B2KO6Sb (space group Cc) was studied in r²SCAN, where its volume of the unit cell equals 492.8 Å³ and its number of atoms in the cell equals 40. Within PET-MAD-S 1.6 (machine-learned potential), Cs2HfNa2S4 (space group C222) is found to have a volume of the unit cell of 606.3 Å³, a number of atoms in the cell of 18 and a volume per atom of 33.69 Å³. Within BEEF-vdW, Au3Pt2Y3 (space group P-62m) is found to have a volume of the unit cell (8 atoms) of 176.9 Å³ and a volume per atom of 22.11 Å³. Within r²SCAN+rVV10, HfSn2S6 (space group P-31m) is found to have a volume of the unit cell of 208.7 Å³ and a number of formula units Z of 1. AgInSc2 (space group Fm-3m) was studied in r²SCAN, where its volume of the unit cell equals 340.5 Å³ and its number of atoms in the cell equals 16. Within r²SCAN+rVV10, MgO4Sb2 (space group I4/mmm) is found to have a volume of the unit cell of 195.9 Å³ and a number of formula units Z of 2. Within PET-OMat-S (machine-learned potential), Cl4In2Se (space group I4/mmm) is found to have a volume of the unit cell of 456.6 Å³, a number of atoms in the cell of 14 and a volume per atom of 32.62 Å³. NbV3Rh4In2 (space group Amm2) was studied in GGA-PBEsol, where its volume of the unit cell equals 301.2 Å³ and its number of atoms in the cell equals 20.